[r2SCAN] Rb₄TeSSe₄ (Cm, monoclinic): cell volume (20 atoms) = 702.2 Å³, volume per atom = 35.11 Å³
[PBEsol] LaGe₂ (I4/mmm, tetragonal): cell volume = 153.9 Å³, number of atoms in the cell = 6, volume per atom = 25.65 Å³
[PET-MAD-S 1.6 (machine-learned potential)] GeSn7 (P-43m): cell volume (8 atoms) = 271.6 Å³
[PBEsol] Ca₂Pd₄SiGeAs₂ (Amm2, orthorhombic): cell volume (20 atoms) = 360.6 Å³, volume per atom = 18.03 Å³
[HSE06] Sn₄PbSe₅ (I4/m, tetragonal): cell volume = 552.2 Å³, number of formula units Z = 2
[r2SCAN+U] CuMgGe₂O₆ (C2/c, monoclinic): cell volume (40 atoms) = 440.4 Å³
[r2SCAN+rVV10] K₂UO₃(O₂) (Immm, orthorhombic): cell volume = 265.3 Å³, number of formula units Z = 2, volume per atom = 16.58 Å³
[PET-OMat-S (machine-learned potential)] C3Si (P3m1): cell volume = 32.80 Å³, number of formula units Z = 1